Q: What does DFT (PBEsol) give for Ga2Te5 (I4/m) (+2.4% shear strain between [001] and [110])?
A: The ΔE vs. the undeformed cell is 0.952 meV atom⁻¹ and the shear stress is 0.422 GPa.

Task: estimate the PBEsol+D3(BJ) result for Ga2AlP2As (No. 156) (biaxially strained by +2.4% in the (0001) plane).
Answer: ΔE vs. the undeformed cell 13.38 meV atom⁻¹ and mean in-plane stress σ∥ (positive = tensile) 4.137 GPa

Task: estimate the PET-OMAD-S (machine-learned potential) result for Pb5SnS2Te4 (No. 6) (biaxially strained by -3.6% in the (100) plane).
Answer: ΔE vs. the undeformed cell 14.18 meV atom⁻¹ and mean in-plane stress σ∥ (positive = tensile) -2.188 GPa

Task: estimate the DFT-LDA result for Hg2Zn4S3Se3 (No. 156) (uniaxial [0001] strain of +2%).
Answer: ΔE vs. the undeformed cell 2.682 meV atom⁻¹ and uniaxial stress σ (positive in tension) 2.041 GPa

Q: What does DFT (PBEsol) give for BaSrZr2O6 (No. 44) (under uniaxial strain of +2% in the [100] direction, other dimensions fixed)?
A: The ΔE vs. the undeformed cell is 4.361 meV atom⁻¹ and the uniaxial stress σ (positive in tension) is 5.236 GPa.

Q: What does HSE06 hybrid DFT give for Ti3VCrN5 (No. 160) (ε_biax = +2% in the (0001) plane, all other strains zero) (remark: doubtful)?
A: The ΔE vs. the undeformed cell is 15.75 meV atom⁻¹ and the mean in-plane stress σ∥ (positive = tensile) is 13.13 GPa.

Q: What does MACE-MPA-0 (machine-learned potential) give for UCo6Ge6 (No. 191) (uniaxial [11-20] strain of +1.6%)?
A: The ΔE vs. the undeformed cell is 2.066 meV atom⁻¹ and the uniaxial stress σ (positive in tension) is 3.046 GPa.

Q: What does MACE-MPA-0 (machine-learned potential) give for Sc3HfCo4 (No. 47) (ε_biax = +1.5% in the (001) plane, all other strains zero)?
A: The ΔE vs. the undeformed cell is 6.062 meV atom⁻¹ and the mean in-plane stress σ∥ (positive = tensile) is 4.077 GPa.

Task: estimate the r2SCAN meta-GGA result for ZrAl3-type Pd3In (I4/mmm) (+1% biaxial strain in the (001) plane, other dimensions held).
Answer: ΔE vs. the undeformed cell 3.218 meV atom⁻¹ and mean in-plane stress σ∥ (positive = tensile) 3.166 GPa

Q: What does rev-vdW-DF2 give for barium carbonate (BaCO3) (No. 160) (biaxially strained by +1% in the (0001) plane)?
A: The ΔE vs. the undeformed cell is 0.817 meV atom⁻¹ and the mean in-plane stress σ∥ (positive = tensile) is 0.953 GPa.

Q: What does HSE06 hybrid DFT give for Ga4SnSb2Te (No. 42) (biaxially strained by +2.4% in the (001) plane)?
A: The ΔE vs. the undeformed cell is 10.09 meV atom⁻¹ and the mean in-plane stress σ∥ (positive = tensile) is 1.927 GPa.

Task: estimate the PET-OMat-S (machine-learned potential) result for monoclinic Ba2BiTaO6 (biaxially strained by +3% in the (100) plane).
Answer: ΔE vs. the undeformed cell 21.67 meV atom⁻¹ and mean in-plane stress σ∥ (positive = tensile) 6.700 GPa

Q: What does r2SCAN meta-GGA give for anatase (titanium dioxide) (biaxially strained by -1% in the (001) plane)?
A: The ΔE vs. the undeformed cell is 2.333 meV atom⁻¹ and the mean in-plane stress σ∥ (positive = tensile) is -3.107 GPa.

Q: What does DFT (PBEsol) give for ZnAlPS (No. 160) (biaxially strained by -1% in the (10-10) plane)?
A: The ΔE vs. the undeformed cell is 2.173 meV atom⁻¹ and the mean in-plane stress σ∥ (positive = tensile) is -1.568 GPa.

Task: estimate the SCAN+rVV10 result for BAlAs2 (No. 25) (biaxially strained by +3% in the (001) plane).
Answer: ΔE vs. the undeformed cell 17.33 meV atom⁻¹ and mean in-plane stress σ∥ (positive = tensile) 5.030 GPa

Task: estimate the rev-vdW-DF2 result for Hf2SnSe6 (No. 12) (under +1.8% shear between [010] and [100]).
Answer: ΔE vs. the undeformed cell 0.514 meV atom⁻¹ and shear stress 0.351 GPa